formula & space group & method & magnetic moment per atom [μB per atom] \\
\hline
Rh2TiSn & Fm-3m & r2SCAN & 0.25 \\